DFT results

Crystal, Space group, Functional, Result
Ni3VSi2, "P-6m2, no. 187", PET-OMat-S (machine-learned potential), unit-cell volume 70.39 Å³; number of atoms in the cell 6; volume per atom 11.73 Å³
ZrLi2TeO6, "R3, no. 146", r2SCAN meta-GGA, "unit-cell volume (hexagonal axes, Z = 3) 321.3 Å³"
BaLaAgTe3, Cmcm, r2SCAN+rVV10, unit-cell volume (24 atoms) 819.6 Å³
WMoCV, P3m1, DFT (PBE), unit-cell volume (4 atoms) 52.67 Å³
SnZn2Co3, "P-3m1, no. 164", DFT (PBEsol), unit-cell volume 74.31 Å³; number of formula units Z 1
Fe5ZrSi3, "P63/m, no. 176", r2SCAN meta-GGA, unit-cell volume (54 atoms) 703.6 Å³
InLi2BS4, "Fmm2, no. 42", PET-MAD-S 1.6 (machine-learned potential), unit-cell volume (32 atoms) 591.3 Å³
CdCl2, "P-3m1, no. 164", r2SCAN+rVV10, unit-cell volume 73.98 Å³; number of atoms in the cell 3
Co2Cs3O5, "C2/m, no. 12", r2SCAN+U, unit-cell volume (Z = 4) 833.2 Å³; volume per atom 20.83 Å³
AuGaSe2, I-42d, optB88-vdW, unit-cell volume 412.4 Å³; number of formula units Z 4
Ag3PS3, "C2/c, no. 15", r2SCAN meta-GGA, unit-cell volume 1187 Å³; number of atoms in the cell 56
RhAgK2Br6, "P-3m1, no. 164", r2SCAN+rVV10, unit-cell volume 303.7 Å³; number of atoms in the cell 10